Calculated properties

At the HSE12s level, Co5SnAs2 (cobalt tin arsenide) (Immm) (remark: doubtful) shows a cell volume V (16 atoms) of 269.6 Å³. At the HSE level, NaRbSb2S4 (C2) shows a cell volume V of 477.7 Å³ and a number of formula units Z of 2. According to HSE, HfTi3O8 (hafnium titanium oxide) (P2/c) has a cell volume V of 255.6 Å³, a number of atoms in the cell of 24 and a volume per atom of 10.65 Å³. At the MACE-MPA-0 (machine-learned potential) level, AlCuSTe (C2) shows a cell volume V of 372.7 Å³ and a number of atoms in the cell of 16.